Computed values

At the HSE06 hybrid DFT level, LaAlGa2 [P-3m1] shows a calculated E_gap of 0.0 eV.